Simulation summary

Compound & Symmetry & System & Functional & Remark & Hole mass (harmonic mean over directions) [m_e] \\
\hline
HgMgSe2 & P3m1 & - & GGA-PBE & - & 0.148 \\
NaCl-type NaI & - & at 1 GPa & LDA & - & 0.673 \\
rocksalt CaO & Fm-3m & - & GLLB-SC & - & 0.812 \\
Al3P2Sb & I-4m2 & +0.8% (001) biaxial strain & PBE+D3 & doubtful & 0.275 \\